Calculated properties

With r²SCAN, we obtain for SnK2O3 (space group Pnma) an elastic constant (C44) of 17.8 GPa, an elastic constant (C55) of 31.7 GPa and an elastic constant (C66) of 13.6 GPa.

Calculations on BaVS3 (space group Cc) with r²SCAN yield an elastic constant (C44) of 18.6 GPa, an elastic constant (C55) of 13.8 GPa, an elastic constant (C66) of 24.9 GPa, an elastic constant (C15) of 8.2 GPa, an elastic constant (C25) of 1.9 GPa and an elastic constant (C35) of 7.9 GPa.

With r²SCAN, we obtain for Ag5AsO4Se (space group P4/nmm) an elastic constant (C11) of 83.9 GPa, an elastic constant (C12) of 51.1 GPa, an elastic constant (C13) of 55.7 GPa, an elastic constant (C33) of 90.5 GPa, an elastic constant (C44) of 21.8 GPa and an elastic constant (C66) of 27.1 GPa.

Calculations on IrMnO4 (space group I4_1md) with r²SCAN+U yield an elastic constant (C11) of 406 GPa, an elastic constant (C12) of 7.9 GPa, an elastic constant (C13) of 117 GPa, an elastic constant (C33) of 365 GPa, an elastic constant (C44) of 116 GPa and an elastic constant (C66) of 25.9 GPa.

With r²SCAN, we obtain for Fe2SbSe3 (space group Pm) an elastic constant (C46) of 4.3 GPa.

Calculations on Sn2Se3 (space group Cc) with r²SCAN+rVV10 yield an elastic constant (C46) of 2.7 GPa.

Calculations on SrBaGe3 (space group Cmcm) with r²SCAN yield an elastic constant (C44) of 14.1 GPa, an elastic constant (C55) of 39.0 GPa and an elastic constant (C66) of 26.4 GPa.

With r²SCAN, we obtain for Fe2Zr5 (space group C2/c) an elastic constant (C46) of 1.7 GPa.